DFT-r2SCAN run on Cr2Ni5Rh2 (P-1) finished: resistivity times mean free path along worst axis = 15.7 ×10⁻¹⁶ Ω m², spin polarisation of current = 7 %
DFT-r2SCAN run on Zr4NiPd (P4/mcc) finished: resistivity times mean free path along worst axis = 18.8 ×10⁻¹⁶ Ω m²
DFT-r2SCAN run on Na₂CeTiS₄ (sodium cerium titanium sulfide) (P2/m) finished: resistivity times mean free path along worst axis = 498 ×10⁻¹⁶ Ω m², spin polarisation of current = 100 %
DFT-r2SCAN run on intermetallic Au₂AlSn₂ (Cmc2₁) finished: resistivity times mean free path along worst axis = 53.8 ×10⁻¹⁶ Ω m²
DFT-r2SCAN run on Ag5SF4 (I4/m) finished: resistivity times mean free path along worst axis = 73.8 ×10⁻¹⁶ Ω m²
DFT-r2SCAN run on intermetallic NiCuAu (Cmcm) finished: resistivity times mean free path along worst axis = 9.66 ×10⁻¹⁶ Ω m², spin polarisation of current = 36 %
DFT-r2SCAN run on ZrAu4Zn3 (R-3m) finished: resistivity times mean free path along worst axis = 12.8 ×10⁻¹⁶ Ω m²
DFT-r2SCAN run on Sr₂Pd₃AgGe₄ (strontium palladium silver germanide) (P4̄m2) finished: resistivity times mean free path along worst axis = 32.3 ×10⁻¹⁶ Ω m²
DFT-r2SCAN run on La2Pd3Si5 (Ibam) finished: resistivity times mean free path along worst axis = 42.4 ×10⁻¹⁶ Ω m²
DFT-r2SCAN run on intermetallic Rh₅Pt₆Cu (Immm) finished: resistivity times mean free path along worst axis = 9.36 ×10⁻¹⁶ Ω m², spin polarisation of current = 8 %
DFT-r2SCAN run on YSc₂MgC (yttrium scandium magnesium carbide) (P4/mmm) finished: resistivity times mean free path along worst axis = 55.8 ×10⁻¹⁶ Ω m²
DFT-r2SCAN run on SnNbS2 (P-6m2) finished: resistivity times mean free path along worst axis = 71.0 ×10⁻¹⁶ Ω m²
DFT-r2SCAN run on LaNiAgGe₂ (lanthanum nickel silver germanide) (I4̄m2) finished: resistivity times mean free path along worst axis = 16.9 ×10⁻¹⁶ Ω m²
DFT-r2SCAN run on Ca₃Pd₄P₄ (calcium palladium phosphide) (Pmmm) finished: resistivity times mean free path along worst axis = 33.6 ×10⁻¹⁶ Ω m²
DFT-r2SCAN run on PtAuAl2 (P4mm) finished: resistivity times mean free path along worst axis = 14.9 ×10⁻¹⁶ Ω m²
DFT-r2SCAN run on intermetallic ScFeZn₁₁ (C2/m) finished: resistivity times mean free path along worst axis = 36.7 ×10⁻¹⁶ Ω m²